First-principles data

Calculations on Nd2Co15Ga2 in R-3m with r2SCAN meta-GGA yield an energy above hull of 105 meV/atom, a states at Fermi level of 0.65 per eV per atom, an unenhanced Sommerfeld coefficient of 29.3 mJ/(mol K²), a density of 8.68 g/cm³ and a net moment without 4f moments of 23.85 μB per formula unit.
Calculations on NiAuAs4 in No. 14 with r2SCAN meta-GGA yield an energy above hull of 30 meV/atom, a cohesive energy of 3.39 eV/atom, a states at Fermi level of 0.44 per eV per atom, an unenhanced Sommerfeld coefficient of 6.24 mJ/(mol K²), a density of 8.58 g/cm³ and a formation energy with spin-orbit coupling of -0.142 eV/atom.
With r2SCAN+rVV10, we obtain for Ag2BiSbTe4 in P2/m an energy above hull of 16 meV/atom, a cohesive energy of 2.85 eV/atom, a states at Fermi level of 0.13 per eV per atom, an unenhanced Sommerfeld coefficient of 2.40 mJ/(mol K²), a density of 7.71 g/cm³ and a formation energy with spin-orbit coupling of -0.112 eV/atom.
Calculations on Ca6AuZn5 in No. 65 with r2SCAN meta-GGA yield an energy above hull of 45 meV/atom, a cohesive energy of 2.26 eV/atom, a states at Fermi level of 0.60 per eV per atom, an unenhanced Sommerfeld coefficient of 16.9 mJ/(mol K²), a density of 4.37 g/cm³ and a formation energy with spin-orbit coupling of -0.326 eV/atom.
Calculations on MgIn4Ga4 in No. 139 with r2SCAN meta-GGA yield an energy above hull of 116 meV/atom, a cohesive energy of 2.46 eV/atom, a states at Fermi level of 0.36 per eV per atom, an unenhanced Sommerfeld coefficient of 7.65 mJ/(mol K²) and a density of 6.44 g/cm³.
With r2SCAN meta-GGA, we obtain for CoPt4 in R-3m an energy above hull of 54 meV/atom, a cohesive energy of 5.55 eV/atom, a states at Fermi level of 1.14 per eV per atom, an unenhanced Sommerfeld coefficient of 13.50 mJ/(mol K²), a density of 19.09 g/cm³ and a formation energy with spin-orbit coupling of -0.047 eV/atom.
Calculations on Pb2AsAt in No. 166 with r2SCAN+rVV10 yield an energy above hull of 0.0 meV/atom, a states at Fermi level of 0.05 per eV per atom, an unenhanced Sommerfeld coefficient of 0.44 mJ/(mol K²), a density of 8.70 g/cm³ and a formation energy with spin-orbit coupling of -0.203 eV/atom.
Calculations on La6CoCu2 in No. 14 with r2SCAN meta-GGA yield an energy above hull of 61 meV/atom, a cohesive energy of 4.05 eV/atom, a states at Fermi level of 0.95 per eV per atom, an unenhanced Sommerfeld coefficient of 20.07 mJ/(mol K²) and a density of 6.30 g/cm³.
With r2SCAN meta-GGA, we obtain for ordered Sc7Hf0.5Ti0.5 in No. 38 an energy above hull of 31 meV/atom, a cohesive energy of 4.19 eV/atom, a states at Fermi level of 0.88 per eV per atom, an unenhanced Sommerfeld coefficient of 16.56 mJ/(mol K²), a density of 3.67 g/cm³ and a formation energy with spin-orbit coupling of 0.029 eV/atom.
With r2SCAN+rVV10, we obtain for Te3Se in No. 59 an energy above hull of 117 meV/atom, a cohesive energy of 2.45 eV/atom, a states at Fermi level of 0.24 per eV per atom, an unenhanced Sommerfeld coefficient of 2.28 mJ/(mol K²), a density of 6.31 g/cm³ and a formation energy with spin-orbit coupling of 0.102 eV/atom.
Calculations on Hf4InSnN2 in No. 187 with r2SCAN meta-GGA yield an energy above hull of 44 meV/atom, a cohesive energy of 6.20 eV/atom, a states at Fermi level of 0.37 per eV per atom, an unenhanced Sommerfeld coefficient of 7.04 mJ/(mol K²), a density of 12.15 g/cm³ and a formation energy with spin-orbit coupling of -1.111 eV/atom.
With r2SCAN meta-GGA, we obtain for Y2RhIrAl4 in Amm2 an energy above hull of 31 meV/atom, a cohesive energy of 5.30 eV/atom, a states at Fermi level of 0.61 per eV per atom, an unenhanced Sommerfeld coefficient of 11.52 mJ/(mol K²), a density of 6.36 g/cm³ and a formation energy with spin-orbit coupling of -0.902 eV/atom.
With r2SCAN meta-GGA, we obtain for Ca2Pd7Al12 in No. 174 an energy above hull of 27 meV/atom, a cohesive energy of 4.37 eV/atom, a states at Fermi level of 0.34 per eV per atom, an unenhanced Sommerfeld coefficient of 16.8 mJ/(mol K²) and a density of 5.40 g/cm³.
Calculations on YPd5Sn2 in No. 71 with r2SCAN meta-GGA yield an energy above hull of 54 meV/atom, a cohesive energy of 4.55 eV/atom, a states at Fermi level of 0.40 per eV per atom, an unenhanced Sommerfeld coefficient of 7.60 mJ/(mol K²), a density of 9.42 g/cm³ and a formation energy with spin-orbit coupling of -0.656 eV/atom.
With r2SCAN meta-GGA, we obtain for Y2C2S in No. 15 an energy above hull of 49 meV/atom, a cohesive energy of 6.47 eV/atom, a states at Fermi level of 0.25 per eV per atom, an unenhanced Sommerfeld coefficient of 2.90 mJ/(mol K²) and a density of 4.51 g/cm³.
Calculations on ScNi5Si2 in No. 71 with r2SCAN meta-GGA yield an energy above hull of 75 meV/atom, a cohesive energy of 5.15 eV/atom, a states at Fermi level of 0.49 per eV per atom, an unenhanced Sommerfeld coefficient of 9.20 mJ/(mol K²) and a density of 6.58 g/cm³.
Calculations on Y2MnGa10 in No. 139 with r2SCAN meta-GGA yield an energy above hull of 71 meV/atom, a cohesive energy of 3.41 eV/atom, a states at Fermi level of 0.26 per eV per atom, an unenhanced Sommerfeld coefficient of 7.9 mJ/(mol K²) and a density of 6.38 g/cm³.
With r2SCAN meta-GGA, we obtain for Zr2Ta3Ru in No. 194 an energy above hull of 0.0 meV/atom, a cohesive energy of 7.19 eV/atom, a states at Fermi level of 0.49 per eV per atom, an unenhanced Sommerfeld coefficient of 6.96 mJ/(mol K²), a density of 11.87 g/cm³ and a formation energy with spin-orbit coupling of -0.275 eV/atom.
With r2SCAN meta-GGA, we obtain for ZrIrPdZn in No. 119 an energy above hull of 50 meV/atom, a cohesive energy of 5.33 eV/atom, a states at Fermi level of 0.29 per eV per atom, an unenhanced Sommerfeld coefficient of 2.72 mJ/(mol K²), a density of 11.93 g/cm³ and a formation energy with spin-orbit coupling of -0.723 eV/atom.
Calculations on Ba3Sr6Ca2 in No. 12 with r2SCAN meta-GGA yield an energy above hull of 44 meV/atom, a cohesive energy of 1.88 eV/atom, a states at Fermi level of 0.60 per eV per atom, an unenhanced Sommerfeld coefficient of 15.5 mJ/(mol K²) and a density of 2.71 g/cm³.
Calculations on Mg2CuZn2 in No. 59 with r2SCAN meta-GGA yield an energy above hull of 96 meV/atom, a cohesive energy of 2.14 eV/atom, a states at Fermi level of 0.27 per eV per atom, an unenhanced Sommerfeld coefficient of 3.15 mJ/(mol K²) and a density of 5.03 g/cm³.
Calculations on Pr3Ni6Si2 in No. 229 with r2SCAN meta-GGA yield an energy above hull of 55 meV/atom, a states at Fermi level of 0.42 per eV per atom, an unenhanced Sommerfeld coefficient of 10.9 mJ/(mol K²) and a density of 7.72 g/cm³.
Calculations on ErCo2Si2 in No. 139 with r2SCAN meta-GGA yield an energy above hull of 0.0 meV/atom, a states at Fermi level of 0.41 per eV per atom, an unenhanced Sommerfeld coefficient of 4.80 mJ/(mol K²) and a density of 8.01 g/cm³.
With r2SCAN meta-GGA, we obtain for CsBa(CO3)2 in C2/c an energy above hull of 68 meV/atom, a cohesive energy of 5.45 eV/atom, a states at Fermi level of 0.54 per eV per atom, an unenhanced Sommerfeld coefficient of 12.6 mJ/(mol K²) and a density of 3.51 g/cm³.
With r2SCAN meta-GGA, we obtain for RuSi in No. 14 an energy above hull of 77 meV/atom, a cohesive energy of 6.06 eV/atom, a states at Fermi level of 0.47 per eV per atom, an unenhanced Sommerfeld coefficient of 2.22 mJ/(mol K²) and a density of 8.31 g/cm³. When RuSi (FeSi type, P213) is measured, the density is 8.25 g/cm³.
With r2SCAN meta-GGA, we obtain for Sc3Ru2Ir in No. 164 an energy above hull of 0.0 meV/atom, a cohesive energy of 6.08 eV/atom, a states at Fermi level of 0.48 per eV per atom, an unenhanced Sommerfeld coefficient of 6.84 mJ/(mol K²), a density of 8.97 g/cm³ and a formation energy with spin-orbit coupling of -0.777 eV/atom.
Calculations on Sr12MgAg6 in No. 204 with r2SCAN meta-GGA yield an energy above hull of 28 meV/atom, a cohesive energy of 2.30 eV/atom, a states at Fermi level of 0.76 per eV per atom, an unenhanced Sommerfeld coefficient of 33.8 mJ/(mol K²) and a density of 3.87 g/cm³.
Calculations on HfTi2Ir3 in No. 123 with r2SCAN meta-GGA yield an energy above hull of 48 meV/atom, a cohesive energy of 7.14 eV/atom, a states at Fermi level of 0.67 per eV per atom, an unenhanced Sommerfeld coefficient of 9.42 mJ/(mol K²), a density of 15.1 g/cm³ and a formation energy with spin-orbit coupling of -0.946 eV/atom.
With r2SCAN meta-GGA, we obtain for La5Ag in Cm an energy above hull of 23 meV/atom, a cohesive energy of 3.83 eV/atom, a states at Fermi level of 1.11 per eV per atom, an unenhanced Sommerfeld coefficient of 15.72 mJ/(mol K²) and a density of 6.35 g/cm³.
Calculations on Eu6OsO12 in No. 148 with r2SCAN meta-GGA yield an energy above hull of 0.0 meV/atom, a cohesive energy of 5.69 eV/atom, a states at Fermi level of 0.71 per eV per atom, an unenhanced Sommerfeld coefficient of 31.7 mJ/(mol K²), a density of 7.92 g/cm³ and a formation energy with spin-orbit coupling of -2.806 eV/atom.
With r2SCAN+rVV10, we obtain for YAgBi2 in P4/nmm an energy above hull of 36 meV/atom, a cohesive energy of 3.69 eV/atom, a states at Fermi level of 0.36 per eV per atom, an unenhanced Sommerfeld coefficient of 3.40 mJ/(mol K²), a density of 9.84 g/cm³ and a formation energy with spin-orbit coupling of -0.515 eV/atom.
Calculations on NbCo4Ga in No. 216 with r2SCAN meta-GGA yield an energy above hull of 166 meV/atom, a cohesive energy of 4.76 eV/atom, a states at Fermi level of 0.89 per eV per atom, an unenhanced Sommerfeld coefficient of 12.54 mJ/(mol K²) and a density of 8.83 g/cm³.